Computed values

Sc3GeN (space group Cmcm) by DFT-r2SCAN → phonon-limited resistivity at 300 K 44 μΩ cm
LaRuGe3 (space group I4mm) by DFT-r2SCAN → phonon-limited resistivity at 300 K 28 μΩ cm